Calculated properties

compound	symmetry	theory	unit cell volume (Z = 2) [Å³]
Y2Fe3RuAs2P2	C2, monoclinic	HSE06	296.3